Calculated properties

Task: estimate the DFT (PBEsol) result for TiSi3C4 (space group R3m).
Answer: volume of the conventional unit cell (hexagonal axes) 262.7 Å³ and number of formula units Z 3

Task: estimate the PET-MAD-S 1.6 (machine-learned potential) result for ScIn3N4 (space group Pm-3m).
Answer: cell volume V 98.17 Å³ and number of atoms in the cell 8

Task: estimate the DFT (PBE) result for cadmium thiogallate (CdGa2S4).
Answer: unit-cell volume 329.5 Å³, number of atoms in the cell 14 and volume per atom 23.53 Å³

Q: What does DFT (r2SCAN) give for Ba2DyCu2CoO7 (space group Ima2)?
A: The cell volume is 721.2 Å³, the number of atoms in the cell is 52 and the volume per atom is 13.87 Å³.

Task: estimate the DFT (PBEsol) result for NiAuIn2 (space group P2/m).
Answer: cell volume (Z = 3) 232.1 Å³

Q: What does SevenNet-l3i5 (machine-learned potential) give for weberite-type La3TaO7?
A: The cell volume (Z = 4) is 671.5 Å³ and the volume per atom is 15.26 Å³.

Q: What does SevenNet-l3i5 (machine-learned potential) give for AgInSn (space group P3m1) (remark: doubtful: it relaxed to a cell whose proportions differ from the given one's by over 8%)?
A: The conventional cell volume (Z = 1) is 73.35 Å³ and the volume per atom is 24.45 Å³.

Q: What does rVV10 give for C8H9N3O2S2 (space group P-1)?
A: The cell volume V is 481.7 Å³ and the number of atoms in the cell is 48.